| Compound | Symmetry | Case | Functional | Remark | Result |
|---|---|---|---|---|---|
| CdO | Fm-3m | interstitial H | HSE | - | E(+1/0) - E$_{VBM}$ 0.90 eV; E$_{CBM}$ - E(+1/0) 0.00 eV |
| pre-perovskite lead(II) titanate | #87 | $\mathrm{Ti_{i}}$ | r²SCAN with HSE06 band edges | further charges may be stable | E(+3/+2) - E$_{VBM}$ 2.14 eV; E$_{CBM}$ - E(+3/+2) 1.38 eV; E(+2/+1) - E$_{VBM}$ 3.40 eV; E$_{CBM}$ - E(+2/+1) 0.11 eV |
| Na$_{4}$Pt$_{3}$TiO$_{8}$ | #12 | $\mathrm{F_{O}}$, 8j site at (0.04, 0.26, 0.32) | r²SCAN with HSE06 band edges | - | E(+1/0) - E$_{VBM}$ 1.17 eV; E$_{CBM}$ - E(+1/0) 1.00 eV; E(0/−1) - E$_{VBM}$ 1.25 eV; E$_{CBM}$ - E(0/−1) 0.91 eV |
| La–O glass (40 at.% La and 60 at.% O) | - | $\mathrm{In_{La}}$, averaged over sites | HSE | this method failed its lab check; a learned potential made the glass | E(+1/0) - E$_{VBM}$ 0.60 eV; E$_{CBM}$ - E(+1/0) 4.12 eV; E(0/−1) - E$_{VBM}$ 3.54 eV; E$_{CBM}$ - E(0/−1) 1.19 eV; E(−1/−2) - E$_{VBM}$ 2.93 eV; E$_{CBM}$ - E(−1/−2) 1.79 eV |
| Sr$_{2}$InTaO$_{6}$ | #12 | $\mathrm{Ti_{Ta}}$ | HSE | - | E(+1/−1) - E$_{VBM}$ 1.15 eV; E$_{CBM}$ - E(+1/−1) 4.57 eV; E(−1/−2) - E$_{VBM}$ 5.00 eV; E$_{CBM}$ - E(−1/−2) 0.72 eV |
| MgZnSn2As4 | I-4 | Sb on Sn's site, site 2b at 0 0 0.5 | HSE | - | E(+1/0) - E$_{VBM}$ 0.97 eV; E$_{CBM}$ - E(+1/0) 0.00 eV |
| HgCdTeSe | R3m | Li on Cd's site | HSE | - | E(0/−1) - E$_{VBM}$ 0.03 eV; E$_{CBM}$ - E(0/−1) 0.38 eV |
| Ca2MgO3 | P-3m1 | interstitial H | DD-RSH-CAM | - | E(+1/−1) - E$_{VBM}$ 5.20 eV; E$_{CBM}$ - E(+1/−1) 2.34 eV |
| Ca$_{2}$V$_{2}$O$_{7}$ (calcium pyrovanadate) | #12 | $\mathrm{H_{i}}$ | HSE | - | E(+1/0) - E$_{VBM}$ 3.03 eV; E$_{CBM}$ - E(+1/0) 1.75 eV |
| ordered Hg$_{0.5}$Zn$_{0.5}$S | #8 | $\mathrm{S_{Zn}}$, 2a position with (x, y, z) = (0.49, 0, 0.48) | DD-RSH-CAM | - | E(+4/+3) - E$_{VBM}$ 0.36 eV; E$_{CBM}$ - E(+4/+3) 1.55 eV; E(+1/0) - E$_{VBM}$ 0.83 eV; E$_{CBM}$ - E(+1/0) 1.08 eV |
| Nb$_{3}$SBr$_{7}$ | #156 | $\mathrm{Se_{Br}}$, 3d site at (0.83, 0.17, 0.73) | HSE | - | E(0/−1) - E$_{VBM}$ 1.00 eV; E$_{CBM}$ - E(0/−1) 0.61 eV |
| YSi$_{3}$N$_{5}$ | #19 | $\mathrm{C_{N}}$, 4a position with (x, y, z) = (0.23, 0.15, 0.98) | HSE | - | E(+1/0) - E$_{VBM}$ 0.81 eV; E$_{CBM}$ - E(+1/0) 4.33 eV; E(0/−1) - E$_{VBM}$ 1.61 eV; E$_{CBM}$ - E(0/−1) 3.54 eV |